Calculated properties

kesterite Ag2ZnSiS4; HSE06+D3; cell volume V 322.4 Å³; number of atoms in the cell 16